Task: estimate the HSE06 result for InTi₅Se₂S₆ (space group C2/m).
Answer: largest unsigned sphere-projected magnetic moment among titanium sites 0.68 μ_B

Task: estimate the r²SCAN result for ordered Zn₂Ga₀.₅Al₂.₅ (space group C2/m).
Answer: ε″ (interband, 0.5 eV) 108, ε″ (interband, 0.75 eV) 61, ε″ (interband, 1 eV) 46, ε″ (interband, 1.25 eV) 35, ε″ (interband, 1.5 eV) 25 and ε″ (interband, 2 eV) 16

Task: estimate the r²SCAN+rVV10 result for C24H22O12P4Rb2 (space group P-1).
Answer: average net Bader charge per Rb atom 0.91 e, average net Bader charge per H atom 0.23 e, average net Bader charge per C atom -0.15 e, average net Bader charge per P atom 3.68 e and average net Bader charge per O atom -1.51 e

Q: What does r²SCAN give for CaRhIrO₆ (space group P-31c)?
A: The oxygen electric field gradient (V_zz) is -5.86 ×10²¹ V/m², the O-site field-gradient asymmetry parameter is 0.98, the magnitude of the O quadrupole coupling constant is 3.62 MHz and the highest-frequency O NQR line is 0.962 MHz.

Q: What does OFR2 give for MoReIrGe (space group F-43m) (in the MoMnIrGe lattice)?
A: The calculated band gap is 0.0 eV.

Task: estimate the r²SCAN result for Pd₃Cu₂Au₆ (space group P-1).
Answer: copper electric field gradient (V_zz) -0.86 ×10²¹ V/m², Cu-site field-gradient asymmetry parameter 0.05, magnitude of the Cu quadrupole coupling constant 4.58 MHz and highest-frequency Cu NQR line 2.29 MHz

Q: What does r²SCAN give for CoPtNi₂Si₄ (space group Amm2) (Amm2 site ordering, fraction of unlike pairs = 50%)?
A: The formation energy is -0.3 eV atom⁻¹.

Task: estimate the vdW-DF-C09 result for Si₂Te (space group Cmcm) (external pressure of 2 GPa) (remark: without LO-TO splitting).
Answer: ω_max(Γ) 507 cm^-1

Task: estimate the SCAN result for NaAuH₂S₂ (space group Pm) (remark: doubtful).
Answer: hole conductivity effective mass (directional harmonic mean) 1.091 mₑ

Q: What does r²SCAN+U give for MgMn₄O₈ (space group P-1)?
A: The Curie-Weiss temperature θ_CW is -26 K.

Task: estimate the r²SCAN result for CsCuHfS₃ (space group Cmcm).
Answer: energy above hull (E_hull) 0.0 meV/atom, cohesion energy 4.79 eV atom⁻¹, density 5.48 g/cm³ and ΔE_f with SOC -1.486 eV atom⁻¹

Task: estimate the r²SCAN+rVV10 shifted to the HSE06 gap result for Mg(H₂PO₄)₂·2H₂O (space group P2₁/c).
Answer: RI (589 nm, ⊥ bc plane) 1.52, refractive index along the b axis at 589 nm 1.55 and n_c(589 nm) 1.56

Task: estimate the HSE06 result for orthoferrite YbFeO₃.
Answer: HSE06 mean altermagnetic band splitting 0.025 eV

Q: What does the study of a defect in DD-RSH-CAM (on r²SCAN+rVV10's structures) give for Hᵢ in K₄PbI₆ (space group R-3c)?
A: The defect acceptor level above the VBM (DD-RSH-CAM) is 2.48 eV, the depth of the deepest CTL from the closest band edge (DD-RSH-CAM functional) is 2.48 eV and the H_i donor transition level below the CBM, calculated with DD-RSH-CAM is 2.58 eV.

Q: What does HSE06 give for a (11-20)-oriented surface of SrCuGe (space group P6₃/mmc) (thickness t = 6.2 Å)?
A: The calculated band gap is 0.0 eV.

Task: estimate the r²SCAN+rVV10 result for Ba₄As₂IBr (space group P2/m).
Answer: electron effective mass in a direction tilted 5 degrees from the c axis 0.46 mₑ and electron effective mass perpendicular to that direction 0.47 mₑ

Q: What does r²SCAN+rVV10 give for the RbErO₂(0001)/ZnGa₂O₄(111) interface?
A: The interface separation energy is 0.97 J/m^2, the shortest nearest-neighbor distance across the interface is 2.65 angstrom and the interfacial dipole shift is -2.82 eV.

Q: What does r²SCAN give for Ca₂Mn₂C₂N (space group C2/m)?
A: The Mn–N nearest-neighbor distance is 1.84 angstrom, the Mn–C nearest-neighbor distance is 1.92 angstrom and the Ca–N nearest-neighbor distance is 2.43 angstrom.

Task: estimate the r²SCAN result for Ba₂Ag₃Ga₅ (space group P-4m2).
Answer: elastic modulus c11 75.6 GPa, elastic modulus c12 37.8 GPa, elastic modulus c13 46.4 GPa, elastic modulus c33 81.5 GPa, elastic modulus c44 19.1 GPa and elastic modulus c66 20.2 GPa

Task: estimate the r²SCAN result for Ba2Sn2Ge (space group C2/m).
Answer: real part of the dielectric constant at a wavelength of 633 nm 7.1 and imaginary dielectric function ε_2(633 nm) 17

Task: estimate the r²SCAN with HSE06 band edges result for Li_Zn in ZnCN₂ (space group I-42d) (remark: further charges may be stable).
Answer: luminescence band width at 300 K for capture of an electron by the defect with charge 0 0.55 eV

Task: estimate the r²SCAN result for Nb₃Sb₂Te₅ (space group I-43m).
Answer: bulk modulus 98 GPa

Task: estimate the r²SCAN result for LaNi₂Cu (space group R-3m).
Answer: L* 79, a* value 2, b* value 1 and C*_ab 2

Q: What does CCSD(T) embedded in RPA+ give for diffusion of interstitial B in diamond-cubic C (q=-1, unpaired electrons: 2) (remark: The program warned of lost_moment; The region's orbitals weren't clearly set apart from the rest in both structures, so the two regions may not be alike)?
A: The migration energy for three-dimensional diffusion is 3.98 eV.

Task: estimate the r²SCAN+rVV10 result for BaAg₅Se₄ (space group Immm).
Answer: Ag–Se nearest-neighbor distance 2.67 angstrom and Ba–Se nearest-neighbor distance 3.17 angstrom

Task: estimate the PBEsol result for CaIn₂ (space group P6₃/mmc) (under biaxial strain of +4.5% in the (11-20) plane).
Answer: mean atomic volume 28 Å^3/atom

Q: What does r²SCAN give for In3NAsSb (space group P3m1) (+0.5% uniaxial strain along [1-100])?
A: The average transverse strain is -0.183 %.

Q: What does r²SCAN with HSE06 band edges give for In vacancy in CuZn3InS5 (space group P1) (site 1a at 0.5 0.06 0.8) (remark: further charges may be stable)?
A: The trap level E_t − E_v (+/2−) is 0.51 eV, the trap depth E_c − E_t (+/2−) is 1.67 eV, the trap level E_t − E_v (2−/3−) is 1.69 eV and the trap depth E_c − E_t (2−/3−) is 0.49 eV.

Q: What does r²SCAN+rVV10 with HSE06 band edges give for Mg_Y in Sr₂YAlTe₅ (space group Cmc2₁) (remark: further charges may be stable)?
A: The no. of unpaired electrons for defect charge 0 is 1 and the no. of unpaired electrons for defect charge -1 is 0.00.

Task: estimate the r²SCAN result for a (10-11)-oriented surface of Nb₃N₂ (space group R-3c).
Answer: surface energy per unit area 2.5 J/m^2

Q: What does r²SCAN give for CoGa₄ (space group Im-3m)?
A: The modulus of rigidity (G) is 50.5 GPa, the modulus of elasticity in tension is 128 GPa, the Poisson's ratio is 0.27, the density is 6.73 g/cm³, the bulk modulus of elasticity is 93.0 GPa and the universal anisotropy index A^U is 0.01.

Q: What does r²SCAN+rVV10 give for a (010)-oriented surface of Pb₂HgCrO₆ (space group P-1) (O-terminated, with O and CrO beneath)?
A: The O surface-atom displacement along the outward normal, referenced to the slab center is -0.16 angstrom.